First-principles data

Formula; Space group; Method; Result
monoclinic BaPdPtBi2; #11; r2SCAN+rVV10; "plasma frequency 3.86 eV; rms Fermi velocity 5.67 ×10⁵ m/s; resistivity times mean free path 19.7 ×10⁻¹⁶ Ω m²; lowest plasma frequency 2.31 eV; highest plasma frequency 4.46 eV; resistivity times mean free path along best axis 15.2 ×10⁻¹⁶ Ω m²"
LaIrGeO; P4/nmm; DFT-r2SCAN; "plasma frequency 2.54 eV; rms Fermi velocity 5.03 ×10⁵ m/s; resistivity times mean free path 41.7 ×10⁻¹⁶ Ω m²; lowest plasma frequency 0.68 eV; highest plasma frequency 3.08 eV; resistivity times mean free path along best axis 29.3 ×10⁻¹⁶ Ω m²"
orthorhombic ZnTi6N4; #63; DFT-r2SCAN; "plasma frequency 2.62 eV; rms Fermi velocity 2.47 ×10⁵ m/s; resistivity times mean free path 20.1 ×10⁻¹⁶ Ω m²; lowest plasma frequency 1.85 eV; highest plasma frequency 2.94 eV; resistivity times mean free path along best axis 16.7 ×10⁻¹⁶ Ω m²"
cubic FeRh6Ir; #225; DFT-r2SCAN; "plasma frequency 6.35 eV; rms Fermi velocity 4.73 ×10⁵ m/s; resistivity times mean free path 6.38 ×10⁻¹⁶ Ω m²"
hexagonal TiNi6In; #187; DFT-r2SCAN; "plasma frequency 2.38 eV; rms Fermi velocity 1.94 ×10⁵ m/s; resistivity times mean free path 19.1 ×10⁻¹⁶ Ω m²; lowest plasma frequency 1.98 eV; highest plasma frequency 3.03 eV; resistivity times mean free path along best axis 11.1 ×10⁻¹⁶ Ω m²"
La8RhAl2; Immm; DFT-r2SCAN; "plasma frequency 2.47 eV; rms Fermi velocity 2.63 ×10⁵ m/s; resistivity times mean free path 23.4 ×10⁻¹⁶ Ω m²; lowest plasma frequency 2.39 eV; highest plasma frequency 2.59 eV; resistivity times mean free path along best axis 21.4 ×10⁻¹⁶ Ω m²"
tetragonal Ti2Ir6B; #123; DFT-r2SCAN; "plasma frequency 4.22 eV; rms Fermi velocity 5.34 ×10⁵ m/s; resistivity times mean free path 15.2 ×10⁻¹⁶ Ω m²; lowest plasma frequency 3.47 eV; highest plasma frequency 4.55 eV; resistivity times mean free path along best axis 13.1 ×10⁻¹⁶ Ω m²"
Nb5VW2; I4/mmm; DFT-r2SCAN; "plasma frequency 4.91 eV; rms Fermi velocity 3.89 ×10⁵ m/s; resistivity times mean free path 8.93 ×10⁻¹⁶ Ω m²; lowest plasma frequency 4.86 eV; highest plasma frequency 5.00 eV; resistivity times mean free path along best axis 8.93 ×10⁻¹⁶ Ω m²"
YCo4Si; P-6m2; DFT-r2SCAN; "plasma frequency 4.25 eV; rms Fermi velocity 4.14 ×10⁵ m/s; resistivity times mean free path 13.3 ×10⁻¹⁶ Ω m²; lowest plasma frequency 3.75 eV; highest plasma frequency 5.10 eV; resistivity times mean free path along best axis 13.1 ×10⁻¹⁶ Ω m²"
LaScSb; I4/mmm; r2SCAN+rVV10; "plasma frequency 2.25 eV; rms Fermi velocity 2.95 ×10⁵ m/s; resistivity times mean free path 31.4 ×10⁻¹⁶ Ω m²; lowest plasma frequency 1.53 eV; highest plasma frequency 2.54 eV; resistivity times mean free path along best axis 24.9 ×10⁻¹⁶ Ω m²"
YMgSi2; I41/amd; DFT-r2SCAN; "plasma frequency 3.08 eV; rms Fermi velocity 5.61 ×10⁵ m/s; resistivity times mean free path 32.6 ×10⁻¹⁶ Ω m²; lowest plasma frequency 1.85 eV; highest plasma frequency 3.54 eV; resistivity times mean free path along best axis 25.8 ×10⁻¹⁶ Ω m²"
orthorhombic Sr2AgIn5; #63; DFT-r2SCAN; "plasma frequency 3.19 eV; rms Fermi velocity 5.35 ×10⁵ m/s; resistivity times mean free path 28.0 ×10⁻¹⁶ Ω m²; lowest plasma frequency 2.47 eV; highest plasma frequency 3.76 eV; resistivity times mean free path along best axis 20.2 ×10⁻¹⁶ Ω m²"
trigonal NaNpPd2P2; #164; DFT-r2SCAN; "plasma frequency 4.21 eV; rms Fermi velocity 5.92 ×10⁵ m/s; resistivity times mean free path 16.7 ×10⁻¹⁶ Ω m²; lowest plasma frequency 0.27 eV; highest plasma frequency 5.16 eV; resistivity times mean free path along best axis 11.1 ×10⁻¹⁶ Ω m²"
Co2ZrAl; Fm-3m; DFT-r2SCAN; "plasma frequency 3.96 eV; rms Fermi velocity 5.92 ×10⁵ m/s; resistivity times mean free path 18.9 ×10⁻¹⁶ Ω m²"
monoclinic Fe5Pd2Pt5; #12; DFT-r2SCAN; "plasma frequency 5.05 eV; rms Fermi velocity 5.07 ×10⁵ m/s; resistivity times mean free path 12.5 ×10⁻¹⁶ Ω m²; lowest plasma frequency 4.21 eV; highest plasma frequency 6.27 eV; resistivity times mean free path along best axis 7.58 ×10⁻¹⁶ Ω m²"
Sr3InGa3; C2/m; DFT-r2SCAN; "plasma frequency 2.17 eV; rms Fermi velocity 3.20 ×10⁵ m/s; resistivity times mean free path 37.3 ×10⁻¹⁶ Ω m²; lowest plasma frequency 1.85 eV; highest plasma frequency 2.57 eV; resistivity times mean free path along best axis 27.0 ×10⁻¹⁶ Ω m²"
monoclinic Pd2Pt3Ge2; #12; DFT-r2SCAN; "plasma frequency 4.93 eV; rms Fermi velocity 6.41 ×10⁵ m/s; resistivity times mean free path 13.3 ×10⁻¹⁶ Ω m²; lowest plasma frequency 4.29 eV; highest plasma frequency 5.58 eV; resistivity times mean free path along best axis 10.2 ×10⁻¹⁶ Ω m²"
trigonal K3AgCd2F9; #164; DFT-r2SCAN; "plasma frequency 0.91 eV; rms Fermi velocity 1.80 ×10⁵ m/s; resistivity times mean free path 110 ×10⁻¹⁶ Ω m²; lowest plasma frequency 0.44 eV; highest plasma frequency 1.07 eV; resistivity times mean free path along best axis 80.5 ×10⁻¹⁶ Ω m²"
monoclinic Ga8Al3; #12; DFT-r2SCAN; "plasma frequency 10.88 eV; rms Fermi velocity 14.5 ×10⁵ m/s; resistivity times mean free path 6.34 ×10⁻¹⁶ Ω m²; lowest plasma frequency 10.42 eV; highest plasma frequency 11.13 eV; resistivity times mean free path along best axis 6.05 ×10⁻¹⁶ Ω m²"
orthorhombic Pd8Bi2Sb; #71; DFT-r2SCAN; "plasma frequency 4.44 eV; rms Fermi velocity 5.65 ×10⁵ m/s; resistivity times mean free path 15.5 ×10⁻¹⁶ Ω m²; lowest plasma frequency 3.68 eV; highest plasma frequency 5.45 eV; resistivity times mean free path along best axis 11.2 ×10⁻¹⁶ Ω m²"
LaCu2In2; C2/m; DFT-r2SCAN; "plasma frequency 4.30 eV; rms Fermi velocity 5.44 ×10⁵ m/s; resistivity times mean free path 15.7 ×10⁻¹⁶ Ω m²; lowest plasma frequency 3.93 eV; highest plasma frequency 4.52 eV; resistivity times mean free path along best axis 14.8 ×10⁻¹⁶ Ω m²"
trigonal AgSb4Se7; #164; r2SCAN+rVV10; "plasma frequency 1.80 eV; rms Fermi velocity 3.31 ×10⁵ m/s; resistivity times mean free path 54.4 ×10⁻¹⁶ Ω m²; lowest plasma frequency 0.76 eV; highest plasma frequency 2.14 eV; resistivity times mean free path along best axis 39.3 ×10⁻¹⁶ Ω m²"
hexagonal LaAuIn; #189; DFT-r2SCAN; "plasma frequency 2.76 eV; rms Fermi velocity 4.14 ×10⁵ m/s; resistivity times mean free path 27.7 ×10⁻¹⁶ Ω m²; lowest plasma frequency 2.11 eV; highest plasma frequency 3.73 eV; resistivity times mean free path along best axis 15.9 ×10⁻¹⁶ Ω m²"
Sr2GaBr; P21/m; r2SCAN+rVV10; "plasma frequency 0.48 eV; rms Fermi velocity 1.59 ×10⁵ m/s; resistivity times mean free path 381 ×10⁻¹⁶ Ω m²; lowest plasma frequency 0.38 eV; highest plasma frequency 0.55 eV; resistivity times mean free path along best axis 321 ×10⁻¹⁶ Ω m²"